{"formula": "Al2AuTi3", "sg": "Cmmm", "xc": "DFT (r2SCAN)", "worst-axis resistivity scaling figure of merit ρ0 × λ [×10⁻¹⁶ Ω m²]": 46.5}
{"formula": "CaAuAs", "sg": "P63mc", "xc": "DFT-PBEsol", "lowest Γ-point phonon frequency excluding acoustic modes (imaginary reported as negative) [1/cm]": 52.46}
{"formula": "cubic Mn7CdO12", "xc": "r2SCAN+U", "average phonon frequency ⟨ω⟩ [1/cm]": 333, "ΘD from the first moment of the phonon DOS [K]": 638, "width of the widest forbidden frequency range between phonon bands [1/cm]": 0, "zero-point energy correction [meV/atom]": 61.9, "specific heat cv at 298 K [J/(g K)]": 0.572}
{"formula": "PuS2I2", "sg": "C2/m", "xc": "r2SCAN+rVV10 shifted to the HSE06 gap", "calculated offset of the absorption onset above the band gap [eV]": 0.08, "lowest photon energy with direct absorption coefficient α_dir ≥ 10 μm⁻¹ [eV]": 1.66, "coefficient of direct absorption for 589 nm light [per μm]": 12, "maximum theoretical PV efficiency for a 0.5-micrometer-thick absorber (direct absorption only) [%]": 31.2}
{"formula": "Cs3TlCr2Br9", "sg": "P-3m1", "xc": "r2SCAN+U+rVV10", "maximum spin moment within an atomic sphere [μB]": 3.31}
{"formula": "Ga4Ag", "sg": "Cmcm", "xc": "DFT (r2SCAN)", "ε1 at 633 nm": -13, "ε2 at 633 nm": 37}
{"formula": "NiCoAs", "sg": "P4/nmm", "xc": "DFT (r2SCAN)", "imaginary part of the interband dielectric function at 0.5 eV": 36, "imaginary part of the interband dielectric function at 0.75 eV": 38, "imaginary part of the interband dielectric function at 1 eV": 51, "imaginary part of the interband dielectric function at 1.25 eV": 37, "imaginary part of the interband dielectric function at 1.5 eV": 31, "imaginary part of the interband dielectric function at 2 eV": 21}
{"formula": "Cr5Si3B", "sg": "P63/mcm", "xc": "DFT (r2SCAN)", "free-carrier plasma frequency [eV]": 2.93, "rms band velocity at the Fermi level [×10⁵ m/s]": 2.44, "ρ0 × λ [×10⁻¹⁶ Ω m²]": 15.3, "ωp,min [eV]": 2.25, "largest intraband plasma frequency [eV]": 3.96, "resistivity × MFP along the best axis [×10⁻¹⁶ Ω m²]": 8.56}
{"formula": "GaZnMg", "sg": "Amm2", "xc": "DFT (r2SCAN)", "σ_abs/V for a small spherical nanoparticle in water at λ = 400–700 nm [μm²/μm³]": 8.9, "σ_abs/V for a small spherical nanoparticle in water at λ = 700–1350 nm [μm²/μm³]": 3.2}
{"formula": "Co2Mg11", "sg": "I-43m", "xc": "DFT (r2SCAN)", "mean atomic volume [Å^3/atom]": 19.7}
{"formula": "MgYLa4", "sg": "P4/mmm", "xc": "DFT (r2SCAN)", "La 5d partial density of states at the Fermi level per eV per La atom": 0.86, "La 4f partial density of states at the Fermi level per eV per La atom": 0.090, "Y 4d partial density of states at the Fermi level per eV per Y atom": 0.75}
{"formula": "Na2S(111) on hexagonal CdS(10-10)", "xc": "r2SCAN+rVV10", "work of separation [J/m2]": 0.51, "smallest cross-interface atomic separation [Å]": 2.65, "interfacial dipole [eV]": -2.57}
{"formula": "SnZnSe", "sg": "P3m1", "case": "on the lattice of HgSnSe", "xc": "DFT-PBEsol", "lowest Γ-point phonon frequency excluding acoustic modes (imaginary reported as negative) [1/cm]": -46.91}
{"formula": "Al5Bi3O12", "sg": "Ia-3d", "case": "substitutional silicon on the aluminum site (Si_Al), site 24d at 0.38 0 0.25", "xc": "DD-RSH-CAM", "trap level Et − Ev (+1/−1) [eV]": 4.11, "trap depth Ec − Et (+1/−1) [eV]": 1.08}
{"formula": "Zn2Pd3Nb", "sg": "P4/mmm", "xc": "DFT (r2SCAN)", "modulus of rigidity [GPa]": 68.7, "Young's modulus E [GPa]": 182, "Poisson coefficient": 0.33, "calculated density [g/cm³]": 10.3, "bulk modulus [GPa]": 176, "AU": 1.1}
{"formula": "ZrSr6O8", "sg": "Fm-3m", "case": "native strontium interstitial (Sr_i), in the growth that favours it most", "xc": "r2SCAN with HSE06 band edges", "formation energy with the Fermi level at midgap [eV]": -2.33}
{"formula": "samarium tritelluride (SmTe3)", "sg": "Cmcm", "case": "neutral samarium monovacancy (V_Sm), Sm-rich", "xc": "r2SCAN+rVV10", "defect formation energy without geometry optimisation [eV]": 6.68}
{"formula": "Au2Tl2P2Se6", "sg": "C2/m", "xc": "r2SCAN + SOC", "remark": "The undoped crystal's own electrons and holes change the coefficient by 10 μV/K or more up to 10¹⁸ per cm³ at 900 K, and the second set's often at heavier doping and lower temperature too. Those values hang on the gap, and on giving electrons and holes the same relaxation time. r2SCAN usually makes a gap too narrow. HSE06 gives these bands a gap of 1.55 eV", "intrinsic S at 600 K [μV K⁻¹]": -492, "intrinsic S at 900 K [μV K⁻¹]": -361}
{"formula": "W2Se3S", "sg": "P3m1", "case": "temperature: 300", "xc": "Boltzmann equation in r2SCAN+rVV10", "isotropically averaged lattice contribution to the thermal conductivity at 300 K (vdW-corrected r2SCAN) [W/(m·K)]": 47.1, "r2SCAN BTE phonon thermal conductivity κph in the direction of poorest heat conduction at 300 K [W/(m·K)]": 1.93, "ratio of largest to smallest principal lattice thermal conductivity at 300 K from the phonon Boltzmann equation at the r²SCAN level": 36.15, "mean ratio of phonon line width to phonon frequency at 300 K (DFT-BTE, r2SCAN) [%]": 0.19, "coherence fraction κC/(κP + κC) at 300 K from r2SCAN BTE calculations [%]": 0.05}
{"formula": "SnRhLa", "sg": "P-62m", "xc": "DFT (r2SCAN)", "principal component of the electric field gradient at the lanthanum site [×10²¹ V/m²]": 9.26, "EFG asymmetry parameter η at the La site": 0.76, "La NQCC (absolute value) [MHz]": 46.1, "highest NQR transition frequency for La [MHz]": 9.27, "principal component of the electric field gradient at the tin site [×10²¹ V/m²]": -8.88, "EFG asymmetry parameter η at the Sn site": 0.80}
{"formula": "HfGd2O5", "sg": "Cmcm", "case": "at 600 K", "xc": "DFT (r2SCAN)", "median mean free path of heat-carrying phonons [nm]": 23, "median vg (heat carriers) [km s⁻¹]": 2.6, "median τ of heat-carrying phonons [ps]": 7.1}
{"formula": "low quartz (silicon dioxide)", "case": "temperature: 300", "xc": "hybrid DFT (HSE06)", "component of the lattice thermal conductivity tensor along c at 300 K (DFT-HSE06, BTE) [W/(m·K)]": 6.24, "expt.": "thermal conductivity = 12 W/(m K) (quartz, along c, 323 K)"}
{"formula": "Ge(100) on LaN(100)", "xc": "r2SCAN+rVV10", "work of separation [J/m2]": 1.24, "smallest cross-interface atomic separation [Å]": 1.91, "interfacial dipole [eV]": 2.04}
{"formula": "Ti8CuN4", "sg": "C2/m", "xc": "DFT (r2SCAN)", "mean atomic volume [Å^3/atom]": 12.4}
{"formula": "WCoCa2O6", "sg": "C2/m", "xc": "r2SCAN+U", "net magnetic moment μ [Bohr magnetons per atom]": 0.00}
{"formula": "orthopyroxene magnesium metagermanate", "case": "substitutional antimony on the germanium site (Sb_Ge), site 8c at 0.04 0.73 0.65", "xc": "r2SCAN with HSE06 band edges", "zero-phonon line (ZPL) for hole capture at q = 0 [eV]": 3.41, "relaxation energy for hole capture in charge state 0 [eV]": 1.59, "mean phonon energy ħω for hole capture at q = 0 [meV]": 56, "lower bound on the Huang–Rhys factor S for hole capture in charge state 0": 28.4, "classical barrier for nonradiative hole capture in charge state 0 [eV]": 0.52, "emission peak energy for radiative hole capture in charge state 0 [eV]": 1.82}
{"formula": "La8Sb3P3", "sg": "C2", "xc": "r2SCAN+rVV10", "occupied Sb 5p band center relative to the Fermi level [eV]": -2.49, "n(P 3p) per atom summed over filled states": 3.7, "occupied P 3p band center relative to the Fermi level [eV]": -2.71}
{"formula": "SnZnY2Ge", "sg": "Pmmn", "xc": "DFT (r2SCAN)", "n(Y 4d) per atom summed over filled states": 2.0, "occupied Y 4d band center relative to the Fermi level [eV]": -2.21, "n(Zn 3d) per atom summed over filled states": 9.9, "occupied Zn 3d band center relative to the Fermi level [eV]": -7.68, "n(Sn 5s) per atom summed over filled states": 1.5, "occupied Sn 5s band center relative to the Fermi level [eV]": -7.55}
{"formula": "Fe2P-type Pt2Ge", "xc": "DFT (r2SCAN)", "Pt 5d partial density of states at the Fermi level per eV per Pt atom": 0.14, "Ge 4s partial density of states at the Fermi level per eV per Ge atom": 0.047, "Ge 4p partial density of states at the Fermi level per eV per Ge atom": 0.17}
{"formula": "CsNp(PO4)2", "sg": "P-3", "xc": "hybrid DFT (HSE06)", "calculated bandgap energy [eV]": 3.07}
{"formula": "Sn2Cd2AsP3", "sg": "C2", "case": "phosphorus-on-arsenic antisite (P_As), in the growth that favours it most", "xc": "r2SCAN+rVV10 with HSE06 band edges", "formation energy with the Fermi level at midgap [eV]": 0.01}
{"formula": "GaMg2AgTe4", "sg": "I-42m", "case": "silver monovacancy (V_Ag)", "xc": "r2SCAN+rVV10 with HSE06 band edges", "remark": "further charges may be stable", "trap level Et − Ev (0/−1) [eV]": 0.24, "trap depth Ec − Et (0/−1) [eV]": 1.94}